- SrZn6Ga2 (P4/mmm): r2SCAN λ_dip (reflectance) 690 nm, R_min at the reflectivity dip 60 %
- Pb5Se4Te (C2/m), +1.5% uniaxial strain along [001]: PBEsol elastic strain energy 0.927 meV atom⁻¹, longitudinal stress in uniaxial tension (+) or compression (−) 0.684 GPa
- Sr2CuCoN2 (Pmmm): r2SCAN max. atomic moment 1.41 Bohr magnetons, saturation magnetic polarisation Js 0.00 T, magnitude of the spin polarisation P at the Fermi energy 0.00 %, ferromagnetic stabilization energy relative to the lowest competing magnetic order -353 meV per magnetic atom
- CsLaGeI6 (P312): r2SCAN+rVV10 shifted to the HSE06 gap photon energy at which the direct absorption coefficient reaches 1 μm⁻¹ 3.59 eV, calculated onset energy in excess of the band gap Eg 0.02 eV, photon energy at which the direct absorption coefficient reaches 10 μm⁻¹ 3.71 eV, absorption coefficient at 589 nm from direct transitions 0.00 per μm, ideal PCE at 0.5 μm absorber thickness (direct transitions only) 0.9 %
- quadruple perovskite CaCu3Mn4O12 (Im-3): r2SCAN+U calculated minimum direct energy gap 0.64 eV
- Tl2In2SnCl6 (C2/m): r2SCAN+rVV10 electron effective mass mn* (density of states) 0.47 m0, effective density of states in the conduction band at 300 K 8e+18 cm⁻³, splitting between the lowest and second-lowest conduction bands 0.80 eV, effective mass of holes 1.3 m0, valence-band density-of-states effective mass 2.7 m0, VB effective density of states at 300 K 1.1e+20 cm⁻³
- Nb3Rh2Ir3 (Immm), iridium-193 Mössbauer spectra: r2SCAN average Mössbauer isomer shift (IS) referenced to iridium metal 1.04 mm/s
- Rb2NaCoF6 (Immm): r2SCAN+U (remark: without LO-TO splitting) highest-frequency Γ mode without LO–TO splitting 521 cm⁻¹
- CsCoScCl6 (C2): r2SCAN+U+rVV10 shifted to the HSE06 gap photon energy at which the direct absorption coefficient reaches 1 μm⁻¹ 4.63 eV, calculated onset energy in excess of the band gap Eg 0.16 eV, photon energy at which the direct absorption coefficient reaches 10 μm⁻¹ 5.32 eV, absorption coefficient at 589 nm from direct transitions 0.00 per μm, ideal PCE at 0.5 μm absorber thickness (direct transitions only) 0.0 %
- K4SrU3O12(1 0 0) slab (Im-3m), outermost layer O, subsurface SrU3O8, from the bulk band edges: r2SCAN surface electron affinity (EA) 3.34 eV
- YTi2Ga4 (I4/mmm): r2SCAN average titanium spin moment with its induced spin polarisation included 0.91 Bohr magnetons
- VPt9Zn2 (P4/mmm): r2SCAN single-crystal elastic constant C11 342 GPa, single-crystal elastic constant C12 194 GPa, single-crystal elastic constant C13 197 GPa, single-crystal elastic constant C33 330 GPa, single-crystal elastic constant C44 114 GPa, single-crystal elastic constant C66 115 GPa
- Sc2CrTeO8 (Cmmm): r2SCAN maximum integrated spin magnetization within an atomic sphere 1.71 Bohr magnetons
- CaAgSbO4 (I-4): r2SCAN lowest zone-centre optic mode frequency (negative when imaginary) 43.90 cm⁻¹, orientationally averaged electronic relative permittivity εr,∞ 3.104, direction-averaged n(0) 1.762
- Mg4Te3Se (R3m), 300 K: r2SCAN+rVV10 a-axis phonon thermal conductivity κph 9.9 W/(m·K), κ_lat (b axis) 9.9 W/(m·K), c-axis lattice thermal conductivity 7.9 W/(m·K)
- W2Ni3B (P63/mmc): r2SCAN atomic volume 11.2 A^3/atom
- Rb2K4CdP2Te (R-3m): HSE06, on r2SCAN's cells dE_g/dP (HSE06) 136 meV per GPa, derivative of the HSE06 energy gap with respect to ln V -2.14 eV
- DyWO4Cl (C2/m): r2SCAN ε_inf 3.37, ionic part of the relative permittivity 5.13, refractive index n 1.84, n_max − n_min 0.097, reflectivity below the band gap 0.087, optical polarizability 12.8 Å³ per formula unit
- Li3Pb(1 1 1) slab (Fm-3m): r2SCAN work function φ 3.09 eV
- Cu2InAlSe4 (I-4), (101) surface, ending in Cu over Se and Cu, from the bulk band edges: r2SCAN surface electron affinity (EA) 4.45 eV
- CeRuIn2 (Cmcm): r2SCAN zz component of the Ru electric-field-gradient tensor in its principal axis system 20.0 ×10²¹ V/m², EFG asymmetry parameter η at the Ru site 0.14, magnitude of e²qQ/h at the Ru site 223 MHz, maximum ruthenium nuclear quadrupole resonance (NQR) frequency 66.6 MHz, zz component of the In electric-field-gradient tensor in its principal axis system 4.62 ×10²¹ V/m², EFG asymmetry parameter η at the In site 0.37
- cesium tetrachlorochromate(II) (Cs2CrCl4) (I4/mmm): r2SCAN+U+rVV10 shear modulus 7.0 GPa, Young's modulus of elasticity 19.0 GPa, Poisson's ratio 0.36, density ρ 3.54 g/cm3, hydrostatic bulk modulus 22.7 GPa, universal elastic anisotropy index 5.7
- Co3Al (Fm-3m): r2SCAN N_3d(EF) of Co in states/(eV·Co atom) 0.77, N_3p(EF) of Al in states/(eV·Al atom) 0.22
- ZrPd2O6 (P-31m), +1% [1-100] uniaxial strain: ωB97X (remark: doubtful: the k-points may have missed a band edge, or a crossing of bands) calculated energy band gap 7.68 eV